HSE predicts that Ti2Sc2LiN5 (P-1) has a unit-cell volume (20 atoms) of 203.0 Å³. MACE-MPA-0 (machine-learned potential) predicts that PbSrNa2Cl6 (R3) has a unit-cell volume (hexagonal axes) of 898.1 Å³ and a number of formula units Z of 3.